DFT results

TASK predicts that tetragonal K2HgGeSe4 in I-42m, #121 has a computed smallest direct gap of 2.547 eV. r2SCAN meta-GGA predicts that K5PuO6 in C2/m has a computed band gap of 2.37 eV. r2SCAN meta-GGA gives monoclinic HfZrTiPd4As4 in Pm, #6 an elastic constant (C11) of 182 GPa, an elastic constant (C12) of 106 GPa, an elastic constant (C13) of 90.1 GPa, an elastic constant (C22) of 198 GPa, an elastic constant (C23) of 110 GPa and an elastic constant (C33) of 246 GPa. r2SCAN meta-GGA predicts that tetragonal BaCd2Ge2 in I4/mmm, #139 has a highest mode slope of 8.1 cm-1/GPa, a highest mode Gruneisen parameter of 1.96, a least Gruneisen parameter of modes from 50 cm-1 of 1.4 and a bulk modulus of 52 GPa.